Calculated properties

formula, symmetry, case, theory, remark, result, experimental value
Ag(001)/SrHfO3(001) (orthorhombic perovskite structure) interface, -, -, r2SCAN+rVV10, this method failed a lab check: a work of adhesion's change between two substrates, work of separation 0.94 J/m^2; interfacial work of adhesion (bounded above by 2γ of the metal) 0.94 J/m^2; contact angle θ 106 degrees, -
"Ca(110) with a Pd2Si(10-10) overlayer, coincidence cell 3", -, -, r2SCAN+rVV10, -, shortest interatomic distance across the interface 2.78 Å; Φ(Pd2Si) − Φ(Ca) 1.79 eV, -
Ag2PbF4, I41/amd, -, r2SCAN, -, electron eff. mass (ab plane) 6.0 mₑ; electron mass parallel to the c-axis 0.60 mₑ, -
CdV4O9, P4/n, -, r2SCAN+U, -, bulk modulus B 71 GPa, -
LiZn2GaO4, I-42m, -, PBEsol, -, stiffness matrix element C13 106.8 GPa; stiffness matrix element C33 152.1 GPa; stiffness matrix element C44 70.33 GPa; VRH Poisson's ratio 0.341; polycrystalline longitudinal elastic wave velocity vl 5.875 km/s; aggregate shear-wave velocity VS 2.889 km/s, -
SrP, P-62m, temperature: 300 K, r2SCAN+rVV10, -, lattice thermal conductivity 5.7 W/(m K); lattice contribution to thermal conductivity in the isotopically pure limit 5.7 W/(m K); κ_lat (grain size 100 nm) 3.5 W/(m K); lattice heat diffusivity 4.2 mm²/s; volumetric heat capacity at constant volume 1.37 MJ/(m³ K); heat-capacity-weighted phonon–phonon linewidth in per cent of frequency 1.4, -
half-Heusler TiPtGe, F-43m, +1.2% shear strain between [001] and [110], HSE06, doubtful: the result may have an error that comes from the set-up or the analysis, me* 0.82 mₑ, -
SiN2, Pa-3, -, r2SCAN, -, minimum N–N interatomic distance 1.47 Å; minimum silicon–nitrogen bond distance d_min 1.89 Å, -
Lu5Bi3S12, P21/m, -, r2SCAN+rVV10, -, Fröhlich αe 1.90; Eb of the large electron polaron 59.0 meV; Fröhlich hole–LO-phonon coupling constant α 2.28; large hole polaron binding energy 71.9 meV; static relative permittivity εs entering the polaron model 21.8, -
Rh2O3(II)-type Fe2O3, Pbcn, (210) surface, r2SCAN+U, -, surface energy σ 1.27 J/m^2, "Fe2O3 (haematite, R-3c): mean surface energy 1.357 J/m² (surface free energy in vacuo)"
HfFe5, F-43m, -2% biaxial strain in the (001) plane, PBEsol, -, magnetic moment per atom 1.62 μB per atom, -
SrCaSn, Pnma, "La incorporated on the Sr sublattice, under the most favorable growth conditions for the defect", r2SCAN with HSE06 band edges, -, formation energy at the VBM for charge state +1 -0.34 eV; formation energy at the VBM for charge state 0 0.32 eV, -
WNiPt2, Pmmm, -, r2SCAN, -, optical reflectivity R at 450 nm 66 %; optical reflectivity R at 550 nm 63 %; optical reflectivity R at 633 nm 63 %; optical reflectivity R at 650 nm 63 %, -
ordered In0.25Al0.75As, P-43m, "2p core orbital of aluminum, reference: aluminium, in space group 225", r2SCAN, -, binding energy below the valence band edge 72.80 eV; core-level shift (CLS) 0.10 eV; core-level binding energy shift due to initial-state effects -0.52 eV; screening contribution to the core-level shift 0.62 eV, -
Ag5Cu3, P4/mmm, -, PBEsol, -, room-temperature resistivity 2.5 μΩ cm, -
Ba2BiO4, P1, holes, HSE06+SOC, -, thermoelectric power (TEP) at 300 K with doping of 1e+18 per cubic centimetre 528 μV/K; thermoelectric power (TEP) at 300 K with doping of 1e+19 per cubic centimetre 331 μV/K; thermoelectric power (TEP) at 300 K with doping of 1e+20 per cubic centimetre 142 μV/K; thermoelectric power (TEP) at 300 K with doping of 1e+21 per cubic centimetre 18 μV/K, -